Simulation summary

Q: What does GGA-PBEsol give for hexagonal Ti$_{3}$HfB$_{8}$ in P6/mmm, no. 191?
A: The α$_{V}$/3 (300 K) is 4.739 ×10⁻⁶ K⁻¹, the Gruneisen gamma at 300 K is 1.310, the constant-pressure heat capacity at 300 K is 181.0 J/(mol K) and the entropy (298.15 K) is 124.9 J/(mol K).